DFT results

According to HSE06 hybrid DFT, AuMoTi2 (space group P4/mmm, tetragonal) has a density of states within about 0.2 eV of the Fermi level of 0.618 states/eV per atom and a mean Fermi velocity of 4.007 10⁵ m/s.
At the r2SCAN meta-GGA level, SnV4C2Se (space group P-6m2, hexagonal) shows a density of states within about 0.2 eV of the Fermi level of 0.671 states/eV per atom.
At the HSE06 hybrid DFT level, Cu3RhPt2 (space group P4/mmm, tetragonal) shows a density of states within about 0.2 eV of the Fermi level of 0.429 states/eV per atom, a spin polarisation near the Fermi level of -34.80 % and a largest spin moment on one atom of 1.347 μB.
According to r2SCAN meta-GGA, a (100) film of Co3Pt2Ni4 (about 11 Å thick (on the ordered crystal's own axes), with Fe for the outermost Ni) has a density of states within about 0.2 eV of the Fermi level of 0.773 states/eV per atom, a spin polarisation near the Fermi level of -66.88 % and a largest spin moment on one atom of 3.370 μB.
According to DFT-LDA, MoNb2C (space group Cmcm) (on the lattice of MoCr2C) has a density of states within about 0.2 eV of the Fermi level of 0.441 states/eV per atom.
At the SCAN level, Al2Ir (space group Fm-3m, cubic) shows a density of states within about 0.2 eV of the Fermi level of 0.393 states/eV per atom and a mean Fermi velocity of 8.909 10⁵ m/s.
At the r2SCAN meta-GGA level, GeSn8C (space group R3m, rhombohedral) shows a density of states within about 0.2 eV of the Fermi level of 0.202 states/eV per atom.
According to WC, WTa3CN2 (space group Imm2, orthorhombic) has a density of states within about 0.2 eV of the Fermi level of 0.315 states/eV per atom.
According to HSE06 hybrid DFT, AlInCuZr (space group Pmmm, orthorhombic) has a density of states within about 0.2 eV of the Fermi level of 0.274 states/eV per atom and a mean Fermi velocity of 7.139 10⁵ m/s.
At the r2SCAN meta-GGA level, Ni6SiAs (space group P4/mmm, tetragonal) (remark: doubtful: the average over energy may be far from the value at the Fermi level itself, and can even change the other way) shows a density of states within about 0.2 eV of the Fermi level of 0.593 states/eV per atom.
According to DFT-LDA, Nb2CSe2 (space group R-3m) (+2% biaxial strain in the (0001) plane) (remark: doubtful: the average over energy may be far from the value at the Fermi level itself, and can even change the other way) has a density of states within about 0.2 eV of the Fermi level of 0.256 states/eV per atom.
At the LAK level, Al2In2PAs3 (space group Cmmm, orthorhombic) shows a density of states within about 0.2 eV of the Fermi level of 0.436 states/eV per atom.